Computed values

Task: estimate the r2SCAN result for CeFe2H6 (P6/mmm).
Answer: site moments (Ce) 0.91 μB and site moments (Fe) 2.15 μB

Task: estimate the r2SCAN result for TiV6W5 (Immm, #71).
Answer: site moments (Ti) 0.27 μB

Q: What does r2SCAN give for VCoNiIr (Pmmm)?
A: The site moments (V) is -0.87 μB, the site moments (Co) is 1.49 μB, the site moments (Ni) is 0.22 μB and the site moments (Ir) is 0.24 μB.

Q: What does r2SCAN give for Ca7CuO12Pt2 (C2, #5)?
A: The site moments (Cu) is 0.62 μB.

Q: What does r2SCAN+rVV10 give for C14H20CoCuN4O12 (P-1, #2)?
A: The site moments (Cu) is -0.64 μB and the site moments (Co) is 2.58 μB.

Q: What does r2SCAN+rVV10 give for K3Np2PuSe6 (C2/m, #12)?
A: The site moments (Np) is 3.74 μB and the site moments (Pu) is 4.88 μB.

Task: estimate the r2SCAN result for CuInLa2 (P4/mmm, #123).
Answer: site moments (La) 0.10 μB and site moments (Cu) 0.04 μB

Task: estimate the r2SCAN+rVV10 result for InUI6 (C2/m).
Answer: site moments (In) 0.09 μB and site moments (U) 2.60 μB

Task: estimate the r2SCAN+rVV10 result for CeNa2PaSe4 (P2/m, #10).
Answer: site moments (Ce) 1.12 μB and site moments (Pa) 1.33 μB

Q: What does r2SCAN+U give for MoO6TiZr (Pc, #7)?
A: The site moments (Ti) is 0.06 μB and the site moments (Mo) is 1.11 μB.

Task: estimate the r2SCAN+U+rVV10 result for BrI3Mn2 (P3m1, #156).
Answer: site moments (Br) -0.05 μB

Task: estimate the r2SCAN result for Fe5Ti4Zn (P4/mmm, #123).
Answer: site moments (Zn) -0.08 μB